DFT results

two-layer pseudowollastonite (CaSiO$_3$), substitutional Cl on the O site, Wyckoff site 8f, x = 0.23, y = 0.4, z = 0.39, optimal growth conditions for forming this defect by r²SCAN with HSE06 band edges → formation energy at the VBM for charge state +1 -1.74 eV, formation energy at the VBM for charge state 0 3.42 eV, formation energy at the VBM for charge state -1 7.56 eV
Cd1 Cu2 S3 Se1 Si1 [Cm], S antisite on the Se site, under the most favorable growth conditions for the defect by r²SCAN with HSE06 band edges → formation energy at the VBM for charge state 0 -0.08 eV
S1 Sc2 Se2 [C2/m], Se antisite on the S site, under the most favorable growth conditions for the defect by r²SCAN with HSE06 band edges → formation energy at the VBM for charge state 0 -0.01 eV
6H-ZnS, substitutional Cu on the Zn site, 2b site (1/3, 2/3, 0.83), under the growth conditions most favorable for the defect by r²SCAN with HSE06 band edges (remark: further charges may be stable) → formation energy at the VBM for charge state 0 0.57 eV, formation energy at the VBM for charge state -1 1.73 eV
tetragonal CaWO$_4$, W self-interstitial, under the most favorable growth conditions for the defect by r²SCAN with HSE06 band edges (remark: further charges may be stable) → formation energy at the VBM for charge state +4 -7.44 eV, formation energy at the VBM for charge state +3 -5.35 eV, formation energy at the VBM for charge state +2 -3.03 eV, formation energy at the VBM for charge state 0 4.31 eV
Ag2SnGeS4 [Pmn21], interstitial H, in the growth that favours it most by r²SCAN with HSE06 band edges (remark: further charges may be stable) → formation energy at the VBM for charge state +1 0.40 eV, formation energy at the VBM for charge state -1 2.94 eV
Dy1 Rb1 S2 [R$\bar{3}$m], Dy self-interstitial, under the most favorable growth conditions for the defect by r²SCAN+rVV10 with HSE06 band edges → formation energy at the VBM for charge state +3 -3.10 eV, formation energy at the VBM for charge state +2 -0.84 eV, formation energy at the VBM for charge state +1 1.91 eV, formation energy at the VBM for charge state 0 4.68 eV, formation energy at the VBM for charge state -1 8.35 eV
alpha-quartz-type GaAsO4 [P3121], Si on Ga's site, in the growth that favours it most by r²SCAN with HSE06 band edges → formation energy at the VBM for charge state +1 -2.77 eV, formation energy at the VBM for charge state -1 6.43 eV
LiNbO3-type ZnGeO3 [R3c], Zn vacancy, in the growth that favours it most by r²SCAN with HSE06 band edges → formation energy at the VBM for charge state +2 2.81 eV, formation energy at the VBM for charge state +1 3.34 eV, formation energy at the VBM for charge state -1 5.05 eV, formation energy at the VBM for charge state -2 6.29 eV
In2 O6 Te1 [P321], In antisite on the Te site, 1a site, fractional coordinates 0, 0, 0, growth limit where the defect forms most readily by r²SCAN with HSE06 band edges → formation energy at the VBM for charge state -3 12.56 eV
ferroelectric LiNbO3 [R3c], Li vacancy, in the growth that favours it most by r²SCAN with HSE06 band edges → formation energy at the VBM for charge state +2 0.00 eV, formation energy at the VBM for charge state -1 3.23 eV
Sr2PO3N [Pnma], interstitial O, in the growth that favours it most by r²SCAN with HSE06 band edges → formation energy at the VBM for charge state 0 3.60 eV, formation energy at the VBM for charge state -1 7.31 eV, formation energy at the VBM for charge state -2 9.57 eV
Au1 O3 Sb1 [C2/m], Sb vacancy, in equilibrium with the host's decomposition products by r²SCAN with HSE06 band edges (remark: further charges may be stable; The perfect crystal gains by a distortion that a defect or a carrier set off in another calculation, so it is probably unstable at 0 K, and these numbers are for the undistorted form) → formation energy at the VBM for charge state -1 5.32 eV, formation energy at the VBM for charge state -2 5.72 eV, formation energy at the VBM for charge state -3 6.93 eV
ordered W$_{0.5}$Mo$_{0.5}$Se$_2$ [P$\bar{6}$m2], substitutional Re on the Mo site, under the most favorable growth conditions for the defect by r²SCAN+rVV10 with HSE06 band edges → formation energy at the VBM for charge state +1 0.07 eV, formation energy at the VBM for charge state 0 0.93 eV, formation energy at the VBM for charge state -1 2.64 eV
As6 Ca8 Sr1 [R$\bar{3}$], Ca vacancy, 6c site at fractional coordinates (0, 0, 0.33), growth optimized for forming this defect by r²SCAN+rVV10 with HSE06 band edges → formation energy at the VBM for charge state 0 2.84 eV, formation energy at the VBM for charge state -1 2.88 eV, formation energy at the VBM for charge state -2 3.04 eV
ordered CuIn$_{0.5}$Al$_{0.5}$S$_2$ [I$\bar{4}$], Al vacancy, under the most favorable growth conditions for the defect by r²SCAN with HSE06 band edges → formation energy at the VBM for charge state -3 5.50 eV
ordered Cd$_{0.2}$Zn$_{0.8}$S [P3m1], Cd vacancy, 1a site, fractional coordinates 0, 0, 0.21, growth limit where the defect forms most readily by r²SCAN with HSE06 band edges (remark: further charges may be stable) → formation energy at the VBM for charge state +2 1.38 eV, formation energy at the VBM for charge state 0 1.64 eV, formation energy at the VBM for charge state -1 2.07 eV, formation energy at the VBM for charge state -2 3.21 eV
Al3 Cu1 P2 Se2 [P$\bar{4}$m2], substitutional O on the P site, under the most favorable growth conditions for the defect by r²SCAN with HSE06 band edges (remark: further charges may be stable) → formation energy at the VBM for charge state +1 1.80 eV, formation energy at the VBM for charge state 0 3.06 eV, formation energy at the VBM for charge state -1 4.27 eV
Cd1 Cu2 Ge1 Se2 Te2 [C2], substitutional Al on the Ge site, under the most favorable growth conditions for the defect by r²SCAN+rVV10 with HSE06 band edges → formation energy at the VBM for charge state 0 0.92 eV, formation energy at the VBM for charge state -1 0.96 eV
ordered Mg$_{0.2}$Cd$_{0.8}$S [I$\bar{4}$], substitutional In on the Cd site, under the most favorable growth conditions for the defect by r²SCAN+rVV10 with HSE06 band edges → formation energy at the VBM for charge state +1 -1.79 eV, formation energy at the VBM for charge state 0 0.76 eV
Hf1 O2 [P4$_2$/nmc], substitutional C on the O site, under the most favorable growth conditions for the defect by r²SCAN with HSE06 band edges (remark: further charges may be stable) → formation energy at the VBM for charge state +4 -9.11 eV, formation energy at the VBM for charge state +3 -5.78 eV, formation energy at the VBM for charge state +2 -2.19 eV, formation energy at the VBM for charge state 0 3.93 eV, formation energy at the VBM for charge state -1 7.67 eV, formation energy at the VBM for charge state -2 10.28 eV
Cu2BeSiSe4 [I-42m], Al on Be's site, in the growth that favours it most by r²SCAN with HSE06 band edges → formation energy at the VBM for charge state +1 -0.03 eV, formation energy at the VBM for charge state 0 1.62 eV, formation energy at the VBM for charge state -1 3.42 eV
NdBi2O4Br [P4/mmm], N on O's site, in the growth that favours it most by r²SCAN with HSE06 band edges → formation energy at the VBM for charge state +2 0.91 eV, formation energy at the VBM for charge state 0 3.40 eV, formation energy at the VBM for charge state -1 4.81 eV
Bi2 O11 Ti4 [C2/c], substitutional Cl on the O site, Wyckoff site 8f, x = 0.18, y = 0.26, z = 0.72, optimal growth conditions for forming this defect by r²SCAN with HSE06 band edges (remark: further charges may be stable) → formation energy at the VBM for charge state +1 -0.76 eV, formation energy at the VBM for charge state 0 2.83 eV
Hf3SnO8 [P2], Pm on Hf's site, site 1c at 0.5 0.5 0, in the growth that favours it most by r²SCAN with HSE06 band edges → formation energy at the VBM for charge state +1 2.84 eV, formation energy at the VBM for charge state 0 2.78 eV, formation energy at the VBM for charge state -1 3.81 eV
C$_{22}$H$_{14}$ [P2$_1$], H vacancy, 2a site (0.28, 0.11, 0.93), in equilibrium with the host's decomposition products by r²SCAN+rVV10 with HSE06 band edges → formation energy at the VBM for charge state 0 2.29 eV, formation energy at the VBM for charge state -1 4.77 eV
Ba5Se4S [Immm], La on Ba's site, site 4i at 0 0 0.4, in the growth that favours it most by r²SCAN+rVV10 with HSE06 band edges → formation energy at the VBM for charge state +1 -2.28 eV, formation energy at the VBM for charge state 0 0.52 eV
ordered In$_{0.5}$Al$_{0.5}$N [Pna2$_1$], substitutional Mn on the In site, in equilibrium with the host's decomposition products by r²SCAN with HSE06 band edges → formation energy at the VBM for charge state +4 -0.24 eV, formation energy at the VBM for charge state +1 -0.20 eV, formation energy at the VBM for charge state -1 3.25 eV
Wadsley–Roth Nb$_9$VO$_{25}$, O vacancy, 8g site at (0.18, 0.78, 0.01), under growth conditions most favorable to the defect by r²SCAN with HSE06 band edges (remark: further charges may be stable; By its imaginary polar vibration the perfect crystal would distort at 0 K, and these numbers are for the undistorted form) → formation energy at the VBM for charge state +2 -4.66 eV, formation energy at the VBM for charge state +1 -1.16 eV, formation energy at the VBM for charge state 0 2.35 eV
MgZrN2 [I41/amd], Zr on Mg's site, in the growth that favours it most by r²SCAN with HSE06 band edges (remark: further charges may be stable; Its formation energy is below zero at every Fermi level, so either the crystal takes up this defect in bulk, or a competing phase that would limit it isn't listed) → formation energy at the VBM for charge state +2 -3.51 eV, formation energy at the VBM for charge state +1 -1.92 eV, formation energy at the VBM for charge state 0 -0.32 eV
O3 Se1 Zn1 [Pnma], substitutional C on the O site, 8d site (0.19, 0.08, 0.37), growth conditions most favorable to the defect by r²SCAN with HSE06 band edges (remark: further charges may be stable) → formation energy at the VBM for charge state -2 12.41 eV
ordered Ba$_{0.25}$Sr$_{0.75}$TiO$_3$ [I4mm], Ti vacancy, under the most favorable growth conditions for the defect by r²SCAN with HSE06 band edges (remark: further charges may be stable; By its imaginary polar vibration the perfect crystal would distort at 0 K, and these numbers are for the undistorted form) → formation energy at the VBM for charge state +2 3.38 eV, formation energy at the VBM for charge state +1 4.03 eV, formation energy at the VBM for charge state 0 5.12 eV, formation energy at the VBM for charge state -1 6.26 eV, formation energy at the VBM for charge state -2 7.94 eV, formation energy at the VBM for charge state -4 9.34 eV